First-principles data

At the MACE-MPA-0 (machine-learned potential) level, orthorhombic KTlSSe (I212121) shows a volume of 34.2 Å³/atom.

According to r2SCAN meta-GGA, monoclinic Hf5TiN5 (C2/m) has a volume of 12.2 Å³/atom.

According to r2SCAN meta-GGA, orthorhombic HfTi2AlN (Cmcm) has a volume of 14.8 Å³/atom.

According to r2SCAN+rVV10, Na2CaHgSb2 (Pmc21) has a volume of 27.4 Å³/atom.